Calculated properties

Within r2SCAN meta-GGA, a (010)-oriented surface of orthorhombic AuBSe2 (space group Pna21) (remark: perhaps lowered by a distortion) is found to have a surface formation energy of 0.1 J m⁻².

A (001)-oriented surface of orthorhombic NbSr2O3N (space group Cmcm) (terminated by half a plane of ON over Sr2NbO2) was studied in r2SCAN meta-GGA, where its surface formation energy equals 1.1 J m⁻².

A (121)-oriented surface of tetragonal PtPdS2 (space group P42/m) was studied in r2SCAN meta-GGA, where its surface formation energy equals 0.9 J m⁻².

A (100)-oriented surface of cubic TiHfRa2O6 (space group Fm-3m) was studied in r2SCAN meta-GGA, where its surface formation energy equals 1.1 J m⁻².